MACE-MPA-0+D3(BJ) (machine-learned potential) gives hexagonal yttrium oxide (P3̄m1) a unit cell volume (Z = 1) of 67.90 Å³.

BEEF-vdW gives TaSnSSe₃ (P3m1) a cell volume (Z = 1) of 156.0 Å³.

DFT-LDA gives Mg (Fm-3m) a unit-cell volume of 87.27 Å³ and a number of atoms in the cell of 4.

MACE-MPA-0 (machine-learned potential) predicts that InAl₃O₆ (Cm) has a volume of the conventional unit cell of 214.6 Å³ and a number of atoms in the cell of 20.

rev-vdW-DF2 gives KBiO₂ (R3̄m) a conventional cell volume (hexagonal axes, 12 atoms) of 210.0 Å³.

r²SCAN-L predicts that Ti₂PdAg (Fm3̄m) has a unit-cell volume (Z = 4) of 270.1 Å³.

r²SCAN+rVV10 gives C₈H₉BO₅ (P1̄) a unit cell volume of 410.3 Å³ and a number of formula units Z of 2.

r2SCAN meta-GGA gives NiPd3Si8 (Pm-3m) a unit cell volume (Z = 1) of 183.1 Å³.

r2SCAN meta-GGA gives TiAu4Zn3 (Cmmm) a unit cell volume of 256.2 Å³ and a number of atoms in the cell of 16.

SevenNet-0 (machine-learned potential) predicts that Mn₆SiSnC₂ (P4/mmm) has a unit-cell volume (10 atoms) of 110.3 Å³.

DFT (PBE) predicts that LuHgAlC₂ (P4̄m2) has a unit cell volume (Z = 1) of 82.91 Å³ and a volume per atom of 16.58 Å³.

r²SCAN+rVV10 gives InAlNbTe₅ (P1) a volume of the unit cell of 1041 Å³, a number of formula units Z of 4 and a volume per atom of 32.54 Å³.

DFT (PBEsol) gives Co5IrNi3 (P31m) a unit-cell volume of 97.85 Å³, a number of atoms in the cell of 9 and a volume per atom of 10.87 Å³.

DFT (PBEsol) predicts that WRuNiSi₃ (R3m) has a unit cell volume (hexagonal axes) of 262.2 Å³, a number of formula units Z of 3 and a volume per atom of 14.57 Å³.

MS-B86bl gives Ga₂SbSe (P4/mmm) a cell volume (Z = 1) of 88.13 Å³.

HSE06 hybrid DFT gives Ba₂HfSnO₆ (Fm3̄m) a volume of the conventional unit cell (Z = 4) of 570.0 Å³ and a volume per atom of 14.25 Å³.

r2SCAN meta-GGA predicts that SiPN₃ (P2₁) has a volume of the conventional unit cell (10 atoms) of 112.1 Å³.

DFT (PBEsol) predicts that LiZnGe (P6₃/mmc) has a volume of the unit cell (6 atoms) of 94.34 Å³ and a volume per atom of 15.72 Å³.

r2SCAN meta-GGA gives Ca₂RhZn₆ (P3̄m1) a unit cell volume of 160.7 Å³ and a number of atoms in the cell of 9.

r2SCAN meta-GGA predicts that La₃InO₆ (R3̄) has a unit cell volume (hexagonal axes, Z = 6) of 1014 Å³ and a volume per atom of 16.90 Å³.

DFT (PBEsol) predicts that NaPb4Ta3O12 (Im-3m) has a cell volume V of 537.7 Å³ and a number of atoms in the cell of 40.

MACE-MPA-0 (machine-learned potential) gives ZrPd₃Ge₄ (Pm) (remark: doubtful: it relaxed to a cell whose proportions differ from the given one's by over 8%) a conventional cell volume of 140.8 Å³ and a number of atoms in the cell of 8.

DFT-LDA predicts that HfTaSi (P4/nmm) has a volume of the unit cell of 102.0 Å³, a number of formula units Z of 2 and a volume per atom of 17.00 Å³.

PBE+U predicts that CsKCr₂F₈ (P4/nmm) has a cell volume V (24 atoms) of 386.2 Å³ and a volume per atom of 16.09 Å³.